Computed values

| Formula | Space group | System | Functional | Remark | Result |
|---|---|---|---|---|---|
| double perovskite Sr2SmSbO6 | - | samarium-on-strontium antisite | DD-RSH-CAM | 4f levels left out | (1+/1-) charge transition level above the VBM 5.73 eV; (1+/1-) charge transition level below the CBM 1.44 eV |
| Mo1 S4 Se2 W2 | P-6m2 | molybdenum vacancy defect | r2SCAN+rVV10 with HSE06 band edges | - | (0/1-) charge transition level above the VBM 0.81 eV; (0/1-) charge transition level below the CBM 0.67 eV |